Computed values

We ran r2SCAN+U on CaTi2O4-type FeCr2O4 and found that its distance to the convex hull is 117 meV/atom and its theoretical density is 5.54 g/cc. In experiments on FeCr2O4 (chromite, spinel, Fd-3m), the density is 5.1 g/cm³ (natural mineral, usually contains some Mg and Al).

When MgAg4Ga in P4/mmm is calculated with DFT (r2SCAN), the colour parameter L* is 89, the a* coordinate in CIELAB color space is -1, the CIELAB b* is -2 and the C* value in CIELAB color space is 2.

We ran r2SCAN+rVV10 on RbPrSe4 in I4/mcm and found that its theoretical density is 5.11 g/cc and its energy above the convex hull of competing phases is -9 meV/atom.

We ran hybrid DFT (HSE06) on CaMo2O2(PO4)2 in C2/c and found that its calculated band-gap energy is 1.6 eV.

When SrIr6SiSb3 in P-6m2 is calculated with DFT (r2SCAN), the electric field gradient (EFG) Vzz at antimony nuclei is -9.19 ×10²¹ V/m², the electric field gradient asymmetry η at the antimony nucleus is 0.87, the size of the Sb NMR quadrupolar coupling CQ is 121 MHz and the max. NQR freq. (Sb) is 32.6 MHz.

When Li12SiCl16 in I-43m is calculated with DFT (r2SCAN), the magnetization M is 0.0 μ_B/atom.

When Sr3CaSe4 in Pm-3m is calculated with DFT (PBEsol), the calculated band-gap energy is 2.0 eV.

When LaFeIrGe2 in I-4m2 is calculated with DFT (r2SCAN), the E_form is -0.6 eV atom⁻¹.